Simulation summary

At the PBEsol+DMFT level, intermetallic PtPd2In in P4/mmm shows a linear specific heat coefficient γ of 5.576 mJ/(mol K²).
According to r2SCAN+rVV10, ZnInGaTeSe3 in P1 has a phonon entropy Sph(50 K) of 42.7 J/(mol K), a phonon entropy Sph(100 K) of 108.5 J/(mol K), a phonon entropy Sph(200 K) of 206.5 J/(mol K), a phonon entropy Sph(298 K) of 271.6 J/(mol K), a phonon entropy Sph(600 K) of 390.6 J/(mol K) and a phonon entropy Sph(1000 K) of 479.5 J/(mol K).
According to PBEsol+DMFT, intermetallic Co4AgPd in P4/mmm has a linear specific heat coefficient γ of 215.64 mJ/(mol K²).
According to PBEsol+DMFT, D022 TaNi3 in I4/mmm has a linear specific heat coefficient γ of 3.968 mJ/(mol K²).
At the r2SCAN+rVV10, harmonic level, potassium sodium platinum telluride (KNaPtTe2) in Cmc21 shows an upper limit of the r2SCAN phonon spectrum of 191 cm-1, a phonon entropy at 298 K calculated with r2SCAN of 216.0 J/(mol K), a largest imaginary phonon frequency (r2SCAN, given as negative, 0 if none) of 0 cm-1, a single-axis r.m.s. atomic displacement √⟨u²⟩ of Te at T = 0 K (r2SCAN meta-GGA) of 0.0408 angstrom, a Te phonon band center from r2SCAN of 112 cm-1 and an average force constant of the Te atoms from the r2SCAN meta-GGA of 114 N/m.
According to r²SCAN, intermetallic Sc3Co2Al in P4/mmm has an energy above the convex hull of 0.0 meV atom⁻¹, a cohesive energy of 4.58 eV per atom, a DOS(EF) of 0.37 per eV per atom, an unrenormalized Sommerfeld coefficient γ0 of 5.22 mJ/(mol K²) and a ρ_calc of 4.57 g cm⁻³.
According to PBEsol+DMFT, intermetallic Pd2AgSn in Fm-3m has a linear specific heat coefficient γ of 3.280 mJ/(mol K²).
At the r²SCAN level, barium nickel gold germanide (Ba2NiAu6Ge) in R-3m shows an energy above the convex hull of 91 meV atom⁻¹, a cohesive energy of 3.80 eV per atom, a DOS(EF) of 0.38 per eV per atom, an unrenormalized Sommerfeld coefficient γ0 of 9.0 mJ/(mol K²), a ρ_calc of 11.07 g cm⁻³ and a ΔEf with SOC of -0.480 eV per atom.
According to r²SCAN, intermetallic V4Mo2Ru3 in P-3m1 has an energy above the convex hull of 83 meV atom⁻¹, a cohesive energy of 5.63 eV per atom, a DOS(EF) of 1.00 per eV per atom, an unrenormalized Sommerfeld coefficient γ0 of 21.33 mJ/(mol K²) and a ρ_calc of 9.34 g cm⁻³.
According to PBEsol+DMFT, intermetallic NbAuAl2 in P4/mmm (+2% equibiaxial strain in (100), other strain components zero) has a linear specific heat coefficient γ of 3.728 mJ/(mol K²).
At the r²SCAN level, Sc3CuO in Cmcm shows a phonon entropy Sph(50 K) of 8.0 J/(mol K), a phonon entropy Sph(100 K) of 35.0 J/(mol K), a phonon entropy Sph(200 K) of 92.0 J/(mol K), a phonon entropy Sph(298 K) of 134.5 J/(mol K), a phonon entropy Sph(600 K) of 217.0 J/(mol K) and a phonon entropy Sph(1000 K) of 279.5 J/(mol K).
According to r²SCAN, lanthanum nickel zinc arsenide (La2Ni4ZnAs3) in P-4m2 has an energy above the convex hull of 46 meV atom⁻¹, a cohesive energy of 4.50 eV per atom, a DOS(EF) of 0.56 per eV per atom, an unrenormalized Sommerfeld coefficient γ0 of 13.1 mJ/(mol K²) and a ρ_calc of 7.92 g cm⁻³.
At the r2SCAN+rVV10 level, GdYAsI2 in P3m1 shows an energy above the convex hull of 0.0 meV atom⁻¹, a cohesive energy of 4.63 eV per atom, a DOS(EF) of 0.26 per eV per atom, an unrenormalized Sommerfeld coefficient γ0 of 3.10 mJ/(mol K²), a ρ_calc of 5.97 g cm⁻³ and a ΔEf with SOC of -1.699 eV per atom.
According to r²SCAN, calcium bismuth iridium oxide (CaBiIrO6) in P-31c has an energy above the convex hull of 101 meV atom⁻¹, a cohesive energy of 4.54 eV per atom, a DOS(EF) of 0.28 per eV per atom, an unrenormalized Sommerfeld coefficient γ0 of 5.94 mJ/(mol K²), a ρ_calc of 7.47 g cm⁻³ and a ΔEf with SOC of -1.323 eV per atom.
At the r²SCAN level, zirconium gold carbide (Zr4AuC2) in Cmcm shows an energy above the convex hull of 38 meV atom⁻¹, a cohesive energy of 6.71 eV per atom, a DOS(EF) of 0.55 per eV per atom, an unrenormalized Sommerfeld coefficient γ0 of 9.03 mJ/(mol K²), a ρ_calc of 8.28 g cm⁻³ and a ΔEf with SOC of -0.814 eV per atom.
According to PBEsol+DMFT, zirconium niobium gallium carbide (Zr3NbGa2C2) in P3m1 has a linear specific heat coefficient γ of 7.136 mJ/(mol K²).